{"formula": "AgIr2O6", "sg": "P-31m, #162", "xc": "r2SCAN meta-GGA", "average spin moment per Ir atom including induced moments [Bohr magnetons]": 1.31}
{"formula": "ZnCoP2O7", "sg": "P-1, #2", "xc": "r2SCAN+U", "average spin moment per Co atom including induced moments [Bohr magnetons]": 3}
{"formula": "CaCu3Ge4O12", "sg": "Im-3, #204", "xc": "r2SCAN meta-GGA", "average spin moment per Cu atom including induced moments [Bohr magnetons]": 1}
{"formula": "Co2ZnIn5", "sg": "P42/m", "xc": "r2SCAN meta-GGA", "average spin moment per Co atom including induced moments [Bohr magnetons]": 0.50}